Experiment gives SiC (F-43m) a linear thermal expansion coefficient of 4.3 10⁻⁶/K (β, ceramic), a heat capacity of 26.6 J/(mol K) (3C, polycrystal, 298 K, CVD, commercial PureSiC grade) and a standard entropy of 16.61 J/(mol K) (cubic, beta, 298.15 K). Experiment gives SiC (phase not stated) a Grüneisen parameter of 0.76 (high-temperature value, thermal expansion). Within PET-OMAD-S (machine-learned potential), 3C-silicon carbide (SiC) is found to have an α<sub>V</sub>/3 (300 K) of 2.385 10⁻⁶/K, a mean Gruneisen parameter ⟨γ⟩ (300 K) of 0.692, a heat capacity at constant pressure (300 K) of 27.46 J/(mol K) and an entropy at 298.15 K of 17.424 J/(mol K).
melt-quenched amorphous Cu–Si–P (58 at.% Cu, 28 at.% Si and 14 at.% P) was studied in r2SCAN (remark: a learned potential made the glass), where its phonon entropy at 300 K equals 3.79 k_B per atom and its zero-point energy (ZPE) equals 37.3 meV/atom.
rhombohedral Sc<sub>3</sub>VCo<sub>4</sub> in R-3m was studied in PBEsol+DMFT, where its electronic specific heat coefficient equals 48.400 mJ/(mol K²).
Within r²SCAN+rVV10, SrCe2PuAs4 in P2/m is found to have a hull distance of 9 meV/atom, a cohesive energy of 4.85 eV atom⁻¹, a N(E<sub>F</sub>) of 0.63 per eV per atom, a bare electronic specific heat coefficient γ of 11.84 mJ/(mol K²) and a volumetric mass density of 6.86 g/cm³.
The (001) surface of orthorhombic Ti<sub>6</sub>Co<sub>5</sub>Cu in Immm (slab thickness = 6.3 Å) was studied in PBEsol+DMFT, where its electronic specific heat coefficient equals 37.16 mJ/(mol K²).
Within r2SCAN, trigonal Ca<sub>2</sub>Zn<sub>6</sub>Al in P-3m1 is found to have a hull distance of 44 meV/atom, a cohesive energy of 2.10 eV atom⁻¹, a N(E<sub>F</sub>) of 0.37 per eV per atom, a bare electronic specific heat coefficient γ of 7.74 mJ/(mol K²) and a volumetric mass density of 4.99 g/cm³.
Within r²SCAN+rVV10, triclinic Bi<sub>2</sub>CuF<sub>12</sub> in P-1 is found to have an isochoric heat capacity C<sub>V</sub> at T = 50 K of 81 J/(mol K), an isochoric heat capacity C<sub>V</sub> at T = 100 K of 174 J/(mol K), an isochoric heat capacity C<sub>V</sub> at T = 200 K of 272 J/(mol K), an isochoric heat capacity C<sub>V</sub> at T = 298 K of 316 J/(mol K), an isochoric heat capacity C<sub>V</sub> at T = 600 K of 357 J/(mol K) and an isochoric heat capacity C<sub>V</sub> at T = 1000 K of 368 J/(mol K).
Within PBEsol+DMFT, cubic NbCo<sub>2</sub>Ga in Fm-3m is found to have an electronic specific heat coefficient of 26.336 mJ/(mol K²).